lead telluride PbTe₂ in I4/mcm, no. 140; DFT-r2SCAN; mean atomic volume 33.6 Å3/atom
Pd(110)/BAs(110) interface; r2SCAN+rVV10; minimum distance across the interface d_min 2.07 Å; interface dipole -0.280 eV